- Sr₂Pt₅Ge₃ (Ibam): DFT (r2SCAN) Sr 4d projected DOS at the Fermi level (states/eV per Sr atom) 0.30, Pt 5d projected DOS at the Fermi level (states/eV per Pt atom) 0.28, Ge 4s projected DOS at the Fermi level (states/eV per Ge atom) 0.071, Ge 4p projected DOS at the Fermi level (states/eV per Ge atom) 0.40
- dimolybdenum carbide (111) (ζ-Fe2N type) with a silver (111) overlayer: r2SCAN+rVV10 interfacial cleavage energy 2.37 J/m^2, work of adhesion (limited to the metal's work of cohesion) 2.37 J/m^2, contact angle θ 24 °, equilibrium interface separation d_eq 1.68 angstrom
- BaCaZnSe₃ (Cmcm), Ca-site Na, substitution level 1/6: hybrid DFT (HSE06) ΔE_sub 3.59 eV
- Cs₂LiAgF₆ (P3̄m1): r2SCAN shifted to the HSE06 gap index of refraction at 589 nm for light polarized perpendicular to the c-axis 1.65, refractive index n_c at 589 nm 1.75
- LiMgPtAl(1 1 0) slab (F4̄3m): DFT (r2SCAN) work function φ 4.09 eV
- Hf4ZnGa10Al (P4mm): DFT (r2SCAN) (ρλ)_max (worst transport axis) 41.6 ×10⁻¹⁶ Ω m²
- MoTa gate electrode on hafnium oxide: DFT (r2SCAN) (remark: a learned potential made the glass) workfunction of the detached gate metal 4.04 eV, unrelaxed work of separation 2.98 J/m^2
- CaMg2Cu9 (P63/mmc): DFT (r2SCAN) Mg NQCC (absolute value) 0.572 MHz, highest pure quadrupole resonance frequency of magnesium 0.172 MHz